Calculated properties

formula, symmetry, functional, remark, result
NpPtGa5, "P4/mmm, no. 123", r2SCAN, -, volume of the unit cell (7 atoms) 128.9 Å³
RbSiH2, C2, HSE06, -, unit cell volume (Z = 4) 395.4 Å³
LuCuO3, "Pnma, no. 62", r²SCAN+U, -, unit cell volume (20 atoms) 217.2 Å³
HfMn3Pd12, "Im-3m, no. 229", r2SCAN, -, unit cell volume 483.5 Å³; number of formula units Z 2
Ca2ZrPt7P3, "I-4m2, no. 119", r²SCAN+SOC, -, unit cell volume 447.4 Å³; number of formula units Z 2
rock-salt sodium hydride, -, r2SCAN, -, unit cell volume 109.2 Å³; number of formula units Z 4
Si3PS, C2/m, r²SCAN+rVV10, -, cell volume V 422.0 Å³; number of formula units Z 4; volume per atom 21.10 Å³
PdZn5, "P-62m, no. 189", SevenNet-0 (machine-learned potential), doubtful: it relaxed to a cell whose proportions differ from the given one's by over 8%, cell volume (Z = 1) 88.34 Å³; volume per atom 14.72 Å³
AlNbO4, Fd-3m, HSE06, -, unit cell volume (Z = 8) 581.5 Å³
Ga3AlO6, "R-3, no. 148", r2SCAN, -, volume of the unit cell (hexagonal axes) 561.0 Å³; number of formula units Z 6; volume per atom 9.350 Å³
HfFeGe, I4/mmm, PET-OMat-S (machine-learned potential), -, unit cell volume (12 atoms) 189.9 Å³; volume per atom 15.82 Å³
CdZn2S3, "I-4m2, no. 119", CHGNet 0.3.0 (machine-learned potential), -, unit cell volume (Z = 2) 265.3 Å³